Simulation summary

* Ba2NiSn3 (Fmmm): r2SCAN meta-GGA hull distance 65 meV/atom, cohesive energy (E_coh) 3.67 eV/atom, density of states at the Fermi energy 0.63 per eV per atom, band-structure Sommerfeld coefficient γ_band 8.94 mJ/(mol K²), calculated density 5.88 g/cm³, ΔHf (incl. SOC) -0.584 eV/atom
* In2PtPd (No. 225): r2SCAN meta-GGA hull distance 60 meV/atom, cohesive energy (E_coh) 4.19 eV/atom, density of states at the Fermi energy 0.31 per eV per atom, band-structure Sommerfeld coefficient γ_band 2.92 mJ/(mol K²), calculated density 12.56 g/cm³, ΔHf (incl. SOC) -0.523 eV/atom